With HISS, we obtain for Hf2ZrGeO8 [I-42m] a calculated smallest direct gap of 7.023 eV.
With r2SCAN+U+rVV10, we obtain for MgMnBr6 [P-31m] a T_Curie of 37 K, a MFA critical temperature Tc of 49 K, a Curie–Weiss θ of 49 K, a magnon bandwidth of 13 meV, a spin-wave stiffness coefficient of 61 meV Å² and an A_exch of 0.32 pJ/m.
Calculations on In2AsP [P-4m2] with HSE06 + SOC yield a Seebeck tensor component Saa at 600 K without doping of -514 uV/K, a Seebeck tensor component Saa at 900 K without doping of -324 uV/K, a thermoelectric power of the undoped crystal parallel to the c axis at 600 K of -519 uV/K and a thermoelectric power of the undoped crystal parallel to the c axis at 900 K of -329 uV/K.
With WC, we obtain for FeCoGa [I4mm] a DOS within ~0.2 eV of EF of 0.729 states/eV per atom, an average Fermi velocity of 3.297 10⁵ m/s, a spin polarization ratio near the Fermi energy of -37.94 %, a largest atomic spin magnetic moment of 2.212 Bohr magnetons, a MAE (positive for easy axis) of 0.123 meV atom⁻¹ and a magneto-crystalline anisotropy energy (MAE) per volume (positive values favour an easy axis) of 1.676 MJ/m³.
With r2SCAN, we obtain for B2 NiAl [Pm-3m] a degree of cancellation of the positive thermal expansivity contribution by negative-γ phonon modes at T = 300 K (r2SCAN meta-GGA) of 0.00 %, a r2SCAN full-QHA average linear CTE at 300 K of 12.0 ppm/°C and a thermal stress σth per kelvin on Si (α from r2SCAN) of 2.71 MPa/K. Experimentally, NiAl (Pm-3m) has a linear thermal expansion coefficient of 15.1 10⁻⁶/K (B2 (CsCl type)).
With r2SCAN with HSE06 band edges, we obtain for Eu replacing Mg in ordered MgSiAs1.5P0.5 [C2] (at the allowed chemical potentials that minimize its formation energy) (remark: further charges may be stable) a defect formation energy at the valence band maximum (q = +3) of 1.32 eV, a defect formation energy at the valence band maximum (q = +2) of 1.56 eV, a defect formation energy at the valence band maximum (q = +1) of 0.96 eV, a defect formation energy at the valence band maximum (q = 0) of 1.57 eV, a defect formation energy at the valence band maximum (q = -1) of 3.81 eV and a defect formation energy at the valence band maximum (q = -2) of 6.14 eV.
Calculations on Rb2MgSiO4 [I-42m] with HSE06 yield a calculated smallest direct gap of 5.411 eV.
Calculations on KSb(NO3)F3 [Pbca] with r2SCAN + SOC yield a valence-band spin splitting of 0.00 meV, a valence-band linear Rashba/Dresselhaus spin-splitting coefficient of 0.00 eV Å, a conduction-band spin splitting Δc of 0.00 meV and a conduction-band spin-splitting coefficient α of 0.00 eV Å.
With r2SCAN, we obtain for TaSbO4 [Pnna] (remark: has imaginary modes; without LO-TO splitting) a maximum zone-center phonon frequency (no LO-TO splitting) of 939 cm⁻¹.
Calculations on Sc3Mg2In [P4/mmm] with r2SCAN yield a shortest Sc–In bond length of 3.09 Å and a shortest Sc–Mg bond length of 3.10 Å.
Calculations on Na2Cd2F7 [Cmmm] with r2SCAN yield a Vzz at the Na nucleus of 0.85 ×10²¹ V/m², a quadrupole asymmetry parameter for sodium of 0.21, a Na quadrupolar coupling magnitude of 2.13 MHz, a highest nuclear quadrupole resonance frequency of sodium of 1.07 MHz, a Vzz at the Cd nucleus of 1.67 ×10²¹ V/m² and a quadrupole asymmetry parameter for cadmium of 0.95.
With r2SCAN, we obtain for Sr8PdGa2 [C2/m] a magnetic moment of 0.05 Bohr magnetons per atom.